Simulation summary

- melt-quenched amorphous Zn<sub>0.79</sub>In<sub>0.21</sub>O<sub>1.105</sub>: r2SCAN+rVV10 (remark: a learned potential made the glass) lattice vibrational entropy at 300 K 2.84 k_B per atom, phonon zero-point energy 57.3 meV atom⁻¹
- amorphous Co65B22Zr13: DFT-r2SCAN (remark: a learned potential made the glass) lattice vibrational entropy at 300 K 3.10 k_B per atom, phonon zero-point energy 48.4 meV atom⁻¹